Computed values

| compound | symmetry | functional | result |
|---|---|---|---|
| C14H15NO4 | P-1 | r2SCAN+rVV10 | field gradient Vzz (N) -6.85 ×10²¹ V/m²; field gradient's asymmetry (N) 0.06; quadrupole coupling size (N) 3.38 MHz; highest NQR line (N) 2.59 MHz |
| Na2Ag2CdCl6 | C2/m | r²SCAN | field gradient Vzz (Cd) -5.01 ×10²¹ V/m²; field gradient's asymmetry (Cd) 0.19 |
| Ho2Zn(SO4)2(TeO3)2 | P-1 | r²SCAN | field gradient Vzz (Zn) -4.91 ×10²¹ V/m²; field gradient's asymmetry (Zn) 0.68; quadrupole coupling size (Zn) 14.5 MHz; highest NQR line (Zn) 4.04 MHz; field gradient Vzz (Te) -49.4 ×10²¹ V/m²; field gradient's asymmetry (Te) 0.14 |
| La4Ag2Au5 | P2/m | r²SCAN | field gradient Vzz (Ag) 11.2 ×10²¹ V/m²; field gradient's asymmetry (Ag) 0.62 |
| La2AgAl4Si3 | P-4m2 | r²SCAN | field gradient Vzz (La) -3.65 ×10²¹ V/m²; field gradient's asymmetry (La) 0.23; quadrupole coupling size (La) 18.2 MHz; highest NQR line (La) 3.88 MHz; field gradient Vzz (Ag) -8.91 ×10²¹ V/m²; field gradient's asymmetry (Ag) 0.00 |
| YHS | P-6m2 | r²SCAN | field gradient Vzz (S) 1.71 ×10²¹ V/m²; field gradient's asymmetry (S) 0.00; quadrupole coupling size (S) 2.87 MHz; highest NQR line (S) 1.44 MHz |
| TlSrO2Br | P21/m | r2SCAN+rVV10 | field gradient Vzz (Tl) -57.5 ×10²¹ V/m²; field gradient's asymmetry (Tl) 0.48; field gradient Vzz (Sr) 4.99 ×10²¹ V/m²; field gradient's asymmetry (Sr) 0.28; quadrupole coupling size (Sr) 36.8 MHz; highest NQR line (Sr) 6.09 MHz |
| KCrAs2OSe6 | C2 | r2SCAN+rVV10 | field gradient Vzz (K) -1.59 ×10²¹ V/m²; field gradient's asymmetry (K) 0.36; quadrupole coupling size (K) 2.32 MHz; highest NQR line (K) 1.19 MHz; field gradient Vzz (Cr) -0.87 ×10²¹ V/m²; field gradient's asymmetry (Cr) 0.59 |